{"compound": "cubic Mg2IrAg intermetallic", "space_group": "Fm-3m", "method": "r²SCAN", "volume of the unit cell [Å³]": 256.3, "number of atoms in the cell": 16}